{"formula": "Ba2Pt3", "sg": "Cmce", "xc": "DFT-r2SCAN", "enthalpy of formation [eV/atom]": -0.91}
{"formula": "Ta2O5", "sg": "Cmmm", "xc": "HSE06+BSE", "binding energy of the first direct exciton [eV]": 0.452, "refractive index at 589 nm including excitonic effects": 2.336, "measured": "Ta2O5 (phase not stated): refractive index = 2.24 (single crystal, at 514.5 nm)"}
{"formula": "FrCu2BrCl2", "sg": "P21/m", "xc": "r²SCAN+rVV10", "conduction-band effective mass at 2° from the a axis [m_0]": 0.34, "electron m* (∥ b) [m_0]": 0.36, "effective electron mass at 2° to the ab-plane normal [m_0]": 0.41}
{"formula": "BaCuIn4", "sg": "Cmcm", "xc": "DFT-r2SCAN", "spectral width of the indefinite-permittivity range [eV]": 0.00, "average interband ε₂ between 800 and 2500 nm": 58}
{"formula": "Ca2Cu3O5", "sg": "Cmmm", "xc": "SevenNet-l3i5 (machine-learned potential)", "lowest q = 0 optical phonon frequency ν_opt (minus sign if imaginary) [cm⁻¹]": 27.45}
{"formula": "IrPt3Si2(110) surface", "sg": "Pmmm", "xc": "DFT-r2SCAN", "surface energy [J/m²]": 1.85}
{"formula": "CaTb2Te4", "sg": "P2/m", "xc": "r²SCAN+rVV10", "hole eff. mass (4° from a) [m_0]": 0.42, "effective hole mass parallel to b [m_0]": 0.45, "hole mass 4° off the ab-plane normal [m_0]": 0.91}
{"formula": "Ti4InGeN2", "sg": "P-6m2", "xc": "DFT-r2SCAN", "enthalpy of formation [eV/atom]": -1.25}